Simulation summary

Sn4SbTe5 in I4/m; r2SCAN+rVV10; absorption cross section per unit volume of a small sphere in water from 400 to 700 nm: 8.8 μm²/μm³; absorption cross section per unit volume of a small sphere in water from 700 to 1350 nm: 2.0 μm²/μm³
V3W3Mo2 in Immm; DFT (r2SCAN); absorption cross section per unit volume of a small sphere in water from 400 to 700 nm: 11 μm²/μm³; absorption cross section per unit volume of a small sphere in water from 700 to 1350 nm: 4.0 μm²/μm³
ZrIrPdGa in I-4m2; DFT (r2SCAN); absorption cross section per unit volume of a small sphere in water from 400 to 700 nm: 10 μm²/μm³; absorption cross section per unit volume of a small sphere in water from 700 to 1350 nm: 3.3 μm²/μm³
Ti2Nb2GaC3 in P6_3/mmc; DFT (r2SCAN); absorption cross section per unit volume of a small sphere in water from 400 to 700 nm: 14 μm²/μm³; absorption cross section per unit volume of a small sphere in water from 700 to 1350 nm: 3.8 μm²/μm³
La4AsPSe2 in P2/m; r2SCAN+rVV10; absorption cross section per unit volume of a small sphere in water from 400 to 700 nm: 8.6 μm²/μm³; absorption cross section per unit volume of a small sphere in water from 700 to 1350 nm: 23 μm²/μm³
MnNi7 in Fm-3m; DFT (r2SCAN); absorption cross section per unit volume of a small sphere in water from 400 to 700 nm: 15 μm²/μm³; absorption cross section per unit volume of a small sphere in water from 700 to 1350 nm: 4.2 μm²/μm³
Pd6SnTe in P4/mmm; DFT (r2SCAN); absorption cross section per unit volume of a small sphere in water from 400 to 700 nm: 15 μm²/μm³; absorption cross section per unit volume of a small sphere in water from 700 to 1350 nm: 3.8 μm²/μm³
Y6SbTe2Se3 in C2/m; r2SCAN+rVV10; absorption cross section per unit volume of a small sphere in water from 400 to 700 nm: 24 μm²/μm³; absorption cross section per unit volume of a small sphere in water from 700 to 1350 nm: 13 μm²/μm³
ScHfSn4 in Amm2; DFT (r2SCAN); absorption cross section per unit volume of a small sphere in water from 400 to 700 nm: 12 μm²/μm³; absorption cross section per unit volume of a small sphere in water from 700 to 1350 nm: 4.0 μm²/μm³
TiTaW3 in Cm; DFT (r2SCAN); absorption cross section per unit volume of a small sphere in water from 400 to 700 nm: 12 μm²/μm³; absorption cross section per unit volume of a small sphere in water from 700 to 1350 nm: 4.6 μm²/μm³
ScNi in Cmcm; DFT (r2SCAN); absorption cross section per unit volume of a small sphere in water from 400 to 700 nm: 16 μm²/μm³; absorption cross section per unit volume of a small sphere in water from 700 to 1350 nm: 5.4 μm²/μm³
LaNi3PdGa in P2/m; DFT (r2SCAN); absorption cross section per unit volume of a small sphere in water from 400 to 700 nm: 18 μm²/μm³; absorption cross section per unit volume of a small sphere in water from 700 to 1350 nm: 4.3 μm²/μm³
Ag2CuSnS4 in I-4; DFT (r2SCAN); absorption cross section per unit volume of a small sphere in water from 400 to 700 nm: 7.3 μm²/μm³; absorption cross section per unit volume of a small sphere in water from 700 to 1350 nm: 15 μm²/μm³
Sc3AuZn2 in P4/mmm; DFT (r2SCAN); absorption cross section per unit volume of a small sphere in water from 400 to 700 nm: 20 μm²/μm³; absorption cross section per unit volume of a small sphere in water from 700 to 1350 nm: 8.2 μm²/μm³
Ni3PdSi4 in P21/m; DFT (r2SCAN); absorption cross section per unit volume of a small sphere in water from 400 to 700 nm: 14 μm²/μm³; absorption cross section per unit volume of a small sphere in water from 700 to 1350 nm: 7.5 μm²/μm³
HfTiMnIr in F-43m; DFT (r2SCAN); absorption cross section per unit volume of a small sphere in water from 400 to 700 nm: 7.3 μm²/μm³; absorption cross section per unit volume of a small sphere in water from 700 to 1350 nm: 2.5 μm²/μm³
Sr5Zn4Al in P4/mmm; DFT (r2SCAN); absorption cross section per unit volume of a small sphere in water from 400 to 700 nm: 34 μm²/μm³; absorption cross section per unit volume of a small sphere in water from 700 to 1350 nm: 7.6 μm²/μm³
Zr2Ta3Rh in P6_3/mmc; DFT (r2SCAN); absorption cross section per unit volume of a small sphere in water from 400 to 700 nm: 14 μm²/μm³; absorption cross section per unit volume of a small sphere in water from 700 to 1350 nm: 3.5 μm²/μm³
Ba2MgTaO6 in Fm-3m; DFT (r2SCAN); absorption cross section per unit volume of a small sphere in water from 400 to 700 nm: 0.95 μm²/μm³; absorption cross section per unit volume of a small sphere in water from 700 to 1350 nm: 10 μm²/μm³
HfZr2Ni2Pd2P4 in Pm; DFT (r2SCAN); absorption cross section per unit volume of a small sphere in water from 400 to 700 nm: 13 μm²/μm³; absorption cross section per unit volume of a small sphere in water from 700 to 1350 nm: 3.8 μm²/μm³
Zr2RuGa8 in P4/mmm; DFT (r2SCAN); absorption cross section per unit volume of a small sphere in water from 400 to 700 nm: 13 μm²/μm³; absorption cross section per unit volume of a small sphere in water from 700 to 1350 nm: 5.3 μm²/μm³
CaNbIr in P4/nmm; DFT (r2SCAN); absorption cross section per unit volume of a small sphere in water from 400 to 700 nm: 15 μm²/μm³; absorption cross section per unit volume of a small sphere in water from 700 to 1350 nm: 8.9 μm²/μm³
NaAg2F4 in I4_1/amd; DFT (r2SCAN); absorption cross section per unit volume of a small sphere in water from 400 to 700 nm: 2.3 μm²/μm³; absorption cross section per unit volume of a small sphere in water from 700 to 1350 nm: 1.3 μm²/μm³
Ni7GeSb2 in I4/mmm; DFT (r2SCAN); absorption cross section per unit volume of a small sphere in water from 400 to 700 nm: 20 μm²/μm³; absorption cross section per unit volume of a small sphere in water from 700 to 1350 nm: 3.8 μm²/μm³
ScCo2IrB in P4/mmm; DFT (r2SCAN); absorption cross section per unit volume of a small sphere in water from 400 to 700 nm: 12 μm²/μm³; absorption cross section per unit volume of a small sphere in water from 700 to 1350 nm: 4.3 μm²/μm³
Ta5Ru in C2/m; DFT (r2SCAN); absorption cross section per unit volume of a small sphere in water from 400 to 700 nm: 11 μm²/μm³; absorption cross section per unit volume of a small sphere in water from 700 to 1350 nm: 4.3 μm²/μm³
Mg6In5Sn in Immm; DFT (r2SCAN); absorption cross section per unit volume of a small sphere in water from 400 to 700 nm: 6.4 μm²/μm³; absorption cross section per unit volume of a small sphere in water from 700 to 1350 nm: 2.9 μm²/μm³
Nb2AuC in R3m; DFT (r2SCAN); absorption cross section per unit volume of a small sphere in water from 400 to 700 nm: 13 μm²/μm³; absorption cross section per unit volume of a small sphere in water from 700 to 1350 nm: 4.6 μm²/μm³
Ti4Rh3Pt2 in C2/m; DFT (r2SCAN); absorption cross section per unit volume of a small sphere in water from 400 to 700 nm: 9.0 μm²/μm³; absorption cross section per unit volume of a small sphere in water from 700 to 1350 nm: 4.3 μm²/μm³
SrAgAu2Ga2 in P-3m1; DFT (r2SCAN); absorption cross section per unit volume of a small sphere in water from 400 to 700 nm: 21 μm²/μm³; absorption cross section per unit volume of a small sphere in water from 700 to 1350 nm: 3.0 μm²/μm³
Mo2SiP in Imm2; DFT (r2SCAN); absorption cross section per unit volume of a small sphere in water from 400 to 700 nm: 10 μm²/μm³; absorption cross section per unit volume of a small sphere in water from 700 to 1350 nm: 5.6 μm²/μm³
ScHfN in P3m1; DFT (r2SCAN); absorption cross section per unit volume of a small sphere in water from 400 to 700 nm: 20 μm²/μm³; absorption cross section per unit volume of a small sphere in water from 700 to 1350 nm: 8.2 μm²/μm³